Computed values

Calculations on Ba3Pt4Al4 (space group Cmcm, orthorhombic) with DFT (r2SCAN) yield a mean Bader atomic volume of barium of 27.2 Å³, a mean Bader atomic volume of platinum of 37.1 Å³ and a mean Bader atomic volume of aluminum of 8.3 Å³.
Calculations on KNaLaBiO5 (space group P4/nmm) with DFT (r2SCAN) yield a mean Bader atomic volume of potassium of 21.4 Å³, a mean Bader atomic volume of sodium of 8.4 Å³, a mean Bader atomic volume of lanthanum of 18.3 Å³, a mean Bader atomic volume of bismuth of 15.2 Å³ and a mean Bader atomic volume of oxygen of 17.1 Å³.
With r2SCAN+rVV10, we obtain for K2SnBi2 (space group C2/m) a mean Bader atomic volume of potassium of 23.6 Å³, a mean Bader atomic volume of tin of 38.5 Å³ and a mean Bader atomic volume of bismuth of 49.0 Å³.
Calculations on KPbF3 (space group P213) with DFT (r2SCAN) yield a mean Bader atomic volume of potassium of 20.1 Å³, a mean Bader atomic volume of lead of 23.6 Å³ and a mean Bader atomic volume of fluorine of 18.1 Å³.
Calculations on Na3AcBi2Se6 (space group C2/m, monoclinic) with r2SCAN+rVV10 yield a mean Bader atomic volume of sodium of 9.8 Å³, a mean Bader atomic volume of bismuth of 23.7 Å³, a mean Bader atomic volume of actinium of 25.4 Å³ and a mean Bader atomic volume of selenium of 38.1 Å³.
With DFT (r2SCAN), we obtain for Y3Au2Al4 (space group C2/m, monoclinic) a mean Bader atomic volume of yttrium of 16.0 Å³, a mean Bader atomic volume of gold of 34.4 Å³ and a mean Bader atomic volume of aluminum of 18.6 Å³.
Calculations on Mg5Rh4Cu (space group P4/mmm) with DFT (r2SCAN) yield a mean Bader atomic volume of magnesium of 5.3 Å³, a mean Bader atomic volume of rhodium of 24.9 Å³ and a mean Bader atomic volume of copper of 22.1 Å³.
With DFT (r2SCAN), we obtain for Sr3B2S6 (space group C2/c, monoclinic) a mean Bader atomic volume of strontium of 18.8 Å³, a mean Bader atomic volume of boron of 4.5 Å³ and a mean Bader atomic volume of sulfur of 32.1 Å³.
Calculations on BaMoF7 (space group P2_1/c, monoclinic) with r2SCAN+U yield a mean Bader atomic volume of barium of 24.6 Å³, a mean Bader atomic volume of molybdenum of 8.9 Å³ and a mean Bader atomic volume of fluorine of 14.8 Å³.
With DFT (r2SCAN), we obtain for Ba2LaPaO6 (space group P2_1/c, monoclinic) a mean Bader atomic volume of barium of 24.6 Å³, a mean Bader atomic volume of lanthanum of 18.5 Å³, a mean Bader atomic volume of protactinium of 15.6 Å³ and a mean Bader atomic volume of oxygen of 15.9 Å³.
With DFT (r2SCAN), we obtain for Mn3CoSi (space group P213) a mean Bader atomic volume of manganese of 11.8 Å³, a mean Bader atomic volume of cobalt of 12.9 Å³ and a mean Bader atomic volume of silicon of 13.7 Å³.
Calculations on Sr2Rh3As4 (space group P4mm, tetragonal) with DFT (r2SCAN) yield a mean Bader atomic volume of strontium of 17.9 Å³, a mean Bader atomic volume of rhodium of 18.9 Å³ and a mean Bader atomic volume of arsenic of 22.7 Å³.
With r2SCAN+rVV10, we obtain for KNaTl2Cl8 (space group I-4) a mean Bader atomic volume of potassium of 19.6 Å³, a mean Bader atomic volume of sodium of 10.1 Å³, a mean Bader atomic volume of thallium of 20.1 Å³ and a mean Bader atomic volume of chlorine of 32.2 Å³.
With DFT (r2SCAN), we obtain for Co2Ni7 (space group P-31m, trigonal) a mean Bader atomic volume of cobalt of 10.3 Å³ and a mean Bader atomic volume of nickel of 10.6 Å³.
Calculations on K2S2O5 (space group P2_1/m, monoclinic) with DFT (r2SCAN) yield a mean Bader atomic volume of potassium of 20.1 Å³, a mean Bader atomic volume of sulfur of 11.5 Å³ and a mean Bader atomic volume of oxygen of 18.8 Å³.
Calculations on Sr3Ag2Fe2O5S2 (space group I4/mmm, tetragonal) with DFT (r2SCAN) yield a mean Bader atomic volume of silver of 17.7 Å³, a mean Bader atomic volume of strontium of 16.5 Å³, a mean Bader atomic volume of iron of 8.3 Å³, a mean Bader atomic volume of oxygen of 13.2 Å³ and a mean Bader atomic volume of sulfur of 24.4 Å³.